First-principles data

Formula, Symmetry, Case, Method, Bulk modulus B0 [GPa], measured
Co2FeNi, "I-4m2, tetragonal", -, MEAM (force field), 207, -
YOs4P12, Im-3, -, DFT (r2SCAN), 188, bulk modulus 189 GPa (filled skutterudite)
brownmillerite-type Ca2FeMnO5, -, -, r2SCAN+U, 134, -
Cu2HgS2Se2Si, "C2, monoclinic", -, DFT (r2SCAN), 73, -
BBaFO3Zn, "P-6, hexagonal", -, DFT (r2SCAN), 92, -
RhSi2, Fm-3m, on the lattice of RhGe2, PET-MAD-S 1.6 (machine-learned potential), 106, -
HoZn2, "Imma, orthorhombic", -, DFT (r2SCAN), 76, -
Cu4Pd, "Immm, orthorhombic", -, PET-OMAD-S (machine-learned potential), 161, -